Calculated properties

WMoRhRu (Pmmm, orthorhombic) by MS2 (remark: doubtful: it includes the strain energy of another functional's geometry) -> formation energy -0.07 eV per atom
c-boron nitride by r²SCAN -> mean Bader basin volume (B) 1.5 Å³, mean Bader basin volume (N) 10.3 Å³